orthorhombic S1 Sn1 (Amm2, no. 38) by r²SCAN+rVV10 -> ρλ along the worst axis 210 ×10⁻¹⁶ Ω m²